Simulation summary

Q: What does DFT (LDA) give for B2CTe (I-42d)?
A: The conventional cell volume is 178.4 Å³ and the number of atoms in the cell is 16.

Task: estimate the CHGNet 0.3.0 (machine-learned potential) result for ZnPd2Cu (#225).
Answer: conventional cell volume 225.7 Å³ and number of formula units Z 4